First-principles data

Crystal & Space group & Functional & Result \\
\hline
tetragonal intermetallic LaCu$_2$ & I4$_1$/amd, No. 141 & r²SCAN & quadrupole coupling size (Cu) 28.5 MHz; highest NQR line (Cu) 15.8 MHz \\
monoclinic Rb$_2$LaScS$_4$ (rubidium lanthanum scandium sulfide) & P2/m, No. 10 & r²SCAN+rVV10 & quadrupole coupling size (Sc) 7.16 MHz; highest NQR line (Sc) 1.48 MHz \\